Simulation summary

When a neutral Ag vacancy in AgPuF6 (space group R-3) (Ag-rich) is calculated with DFT (r2SCAN), the defect formation energy without geometry optimisation is 2.79 eV and the net moment change is -1 Bohr magnetons.
When Li5UO5 (space group C2/m) is calculated with r2SCAN+U, the magnetic moment per atom is 0.0 μB/atom.
When Ga-site Fe in Ga₃AlP₄ (space group P4̄3m) is calculated with r2SCAN with HSE06 band edges, the zero-phonon line for electron capture in charge state 0 is 1.25 eV, the relaxation energy for electron capture in charge state 0 is 0.11 eV, the luminescence band maximum for radiative capture of an electron by the defect with charge 0 is 1.14 eV and the 300 K emission peak width (FWHM) for capture of a CBM electron by the 0 charge state is 0.18 eV.
We ran r2SCAN+D4 on Zr₂AsTe₂ (space group R3̄m) and found that its D_calc is 6.42 g/cc, its signed distance to the hull of all other phases (positive above) is -16 meV per atom and its N(E_F) is 0.34 per eV per atom.